Computed values

With r²SCAN+rVV10, we obtain for Ag2Cu(SeO3)2 in C2/m, monoclinic a nearest neighbours (Se–O) of 1.66 Å, a nearest neighbours (Cu–O) of 1.93 Å and a nearest neighbours (Ag–O) of 2.18 Å.
Calculations on MgSc2Zr3N6 in C2/m, monoclinic with DFT-r2SCAN yield an absorption of a small sphere in water (400 to 700 nm) of 9.7 μm²/μm³ and an absorption of a small sphere in water (700 to 1350 nm) of 32 μm²/μm³.
Calculations on RbLiMnBr4 in P21/m, monoclinic with r²SCAN+U+rVV10 yield a volume of 30.4 Å³ per atom.
With DFT-r2SCAN, we obtain for EuCrO4 in I41/amd a quadrupole coupling size (O) of 2.21 MHz and a highest NQR line (O) of 0.662 MHz.
With DFT-r2SCAN, we obtain for GdIrSi3 in I4mm, tetragonal a nearest neighbours (Ir–Si) of 2.33 Å and a nearest neighbours (Gd–Si) of 3.07 Å.
With r²SCAN+rVV10, we obtain for PbTcCl6 in C2/m, monoclinic a mean Bader basin volume (Pb) of 25.6 Å³, a mean Bader basin volume (Tc) of 12.3 Å³ and a mean Bader basin volume (Cl) of 29.2 Å³.
With r²SCAN+rVV10, we obtain for amorphous Si29Te39S32 (remark: a learned potential made the glass) a density of 3.47 g/cm³.
Calculations on zircon-type scandium orthovanadate in I41/amd, tetragonal with DFT-r2SCAN yield an electronic permittivity of 4.66, an ionic permittivity of 12.9, a refractive index of 2.16, a birefringence of 0.187, a reflectance below the gap of 0.135 and an electronic polarisability of 9.22 Å³ per formula unit.
Calculations on PdPt2Te6 in P-31m with DFT-HSE06 yield a theoretical layer band gap of 0.79 eV.
With r²SCAN+rVV10, we obtain for amorphous Ge–As–Se (34 at.% Ge, 20 at.% As and 46 at.% Se) (remark: a learned potential made the glass) a density of 4.569 g/cm³, a Young's modulus of 26.208 GPa, a mean coordination of 2.867, a mean bond length of 2.431 Å and a formation energy of -0.103 eV/atom.
Calculations on In on Cd's site in Cd3ZnSe4 in P-43m (in the growth that favours it most) with r²SCAN+rVV10 with HSE06 band edges yield a formation energy with Fermi level at valence band top (charge +1) of -1.24 eV and a formation energy with Fermi level at valence band top (charge 0) of 0.44 eV.
With DFT-r2SCAN, we obtain for Ag5AtF4 in C2/m an interband ε2 (0.5 eV) of 1.9, an interband ε2 (0.75 eV) of 1.2, an interband ε2 (1 eV) of 1.1, an interband ε2 (1.25 eV) of 1.5, an interband ε2 (1.5 eV) of 1.4 and an interband ε2 (2 eV) of 1.8.
Calculations on SrTiGeO5 in P21/c, monoclinic (T = 300 K) with DFT-r2SCAN yield a lattice thermal conductivity (a) of 4.4 W/(m K), a lattice thermal conductivity (b) of 3.7 W/(m K) and a lattice thermal conductivity (c) of 3.3 W/(m K).
With r²SCAN with HSE06 band edges, we obtain for a Ga interstitial (Ga_i) in Ga4TiO8 in C2/m, monoclinic (remark: further charges may be stable) a zero phonon line (hole capture at charge +1) of 2.99 eV, a relaxation energy (hole capture at charge +1) of 1.12 eV, a mean phonon energy (hole capture at charge +1) of 55 meV, a lower bound on the Huang Rhys factor (hole capture at charge +1) of 20.3, a classical barrier to nonradiative capture (hole capture at charge +1) of 0.79 eV and an emission peak if radiative (hole capture at charge +1) of 1.87 eV.
With DFT-r2SCAN, we obtain for ScPdSi in Pnma an interband ε2 (3 eV) of 10 and an interband ε2 (5 eV) of 9.3.
With DFT-r2SCAN, we obtain for KGa(SeO3)2 in Pnma (at 300 K) a median speed (heat carriers along the worst direction) of 1.6 km/s and a median lifetime (heat carriers along the worst direction) of 9.0 ps.